{"compound": "Fe-Pt-Ni compound Fe₄Pt₃Ni", "space_group": "No. 47", "method": "EAM (force field)", "conventional cell volume (8 atoms) [Å³]": 98.29}
{"compound": "V3Ag2", "space_group": "I4/mmm", "method": "DFT (PBEsol)", "conventional cell volume (10 atoms) [Å³]": 144.9}